Simulation summary

α-Al(110)/D03 Fe3Si(110) | r²SCAN+rVV10 | W_sep 3.15 J/m2 | shortest interatomic distance across the interface 2.44 Å | ΔΦ (Al relative to Fe3Si) -0.64 eV
YAl3O6 (R3, no. 146), uniaxially strained by +2.25% along [0001] | PBEsol | lowest optical-branch frequency at the BZ center (negative for an imaginary mode) 165.8 cm⁻¹ | mean electronic dielectric constant ε_∞ 3.753 | static refractive index n(0) averaged over directions 1.937 | refractive index difference n_e − n_o -0.029
TlHgPuBr6 (P-31c, no. 163) | r²SCAN+U | EFG tensor eigenvalue V_zz for Tl -1.22 ×10²¹ V/m² | asymmetry parameter of the electric field gradient at Tl 0.62 | EFG tensor eigenvalue V_zz for Br -15.7 ×10²¹ V/m² | asymmetry parameter of the electric field gradient at Br 0.81 | modulus of the bromine nuclear quadrupole coupling e²Qq/h 117 MHz | Br NQR frequency ν_NQR (highest line) 64.9 MHz
YGe2NbO8 (I-4m2, no. 119) | r²SCAN | hull distance 117 meV/atom | cohesion energy 5.94 eV/atom | mass per unit volume 5.29 g/cm³
ThGa (Pnma, no. 62) | r²SCAN (remark: metallic, and in good metals electrons carry most of the heat) | Pugh ratio (K/G) 1.71 | speed of sound (longitudinal) 3.82 km/s | transverse sound velocity 2.19 km/s | mean sound velocity v_m 2.44 km/s | Θ_D 245 K | minimum lattice thermal conductivity 0.52 W/(m K)
Ca3Fe2TiO8 (P2_1, no. 4) | r²SCAN+U and HSE06 | ν of the strongest IR band 625 cm⁻¹ | integrated intensity of the strongest infrared absorption band 1625 km/mol | total infrared intensity 16107 km/mol | maximum polar LO phonon wavenumber 798 cm⁻¹
AlGaN2(0001) with a Ta3Sb overlayer | r²SCAN | interfacial energy γ 0.44 J/m2
PdGeTe (Pca2_1, no. 29) | r²SCAN | palladium 4d density of states at the Fermi energy per eV per palladium atom 0.060 | germanium 4s density of states at the Fermi energy per eV per germanium atom 0.021 | germanium 4p density of states at the Fermi energy per eV per germanium atom 0.11 | tellurium 5s density of states at the Fermi energy per eV per tellurium atom 0.007 | tellurium 5p density of states at the Fermi energy per eV per tellurium atom 0.21
Zn2SiO4 (I-42d), (110) surface, atoms: as cut, against: CdTe | r²SCAN | surface ionization energy (IE) calculated with a semilocal XC functional 8.52 eV | CBM depth below vacuum (semi-local functional) 5.13 eV | conduction-band discontinuity ΔE_C with respect to CdTe (no hybrid-functional correction) -0.79 eV | VBO for holes coming from CdTe (non-hybrid DFT) 3.01 eV | barrier height min(Φ_e, Φ_h) from CdTe at the semi-local DFT level -0.79 eV
AgCuF3 (P6_3/mmc, no. 194) | HSE06 | calculated minimum direct band gap 2.83 eV
CuSn2 (Fm-3m, no. 225) | MS-B86bl | ΔE_f 0.0 eV/atom
Sc2CrTeO8 (Cmmm, no. 65) | r²SCAN | electron density-of-states effective mass 7.0 m₀ | conduction-band effective DOS at 300 K 4.6e+20 per cm³ | separation between the lowest conduction band and the next one of the same spin 1.47 eV | effective hole mass 13 m₀ | hole density-of-states effective mass 14 m₀ | effective density of states in the valence band at 300 K 1.3e+21 per cm³